Within r2SCAN, rhombohedral Sr2Rh3Zn (No. 166) is found to have a hull distance of 0.0 meV atom⁻¹, an atomisation energy per atom of 3.92 eV per atom, a Fermi-level density of states of 0.53 per eV per atom, a bare Sommerfeld coefficient of 7.50 mJ/(mol K²) and a theoretical density of 7.97 g/cm3.
Within PBEsol+DMFT, trigonal Co5Ru4Ni (No. 156) is found to have a linear specific heat coefficient γ of 85.73 mJ/(mol K²).
Within PBEsol+DMFT, TiCo2As2 (P-3m1) is found to have a linear specific heat coefficient γ of 15.410 mJ/(mol K²).
Within PBEsol+DMFT, orthorhombic Cr5Co (No. 65) (remark: not the ground state) is found to have a linear specific heat coefficient γ of 46.260 mJ/(mol K²).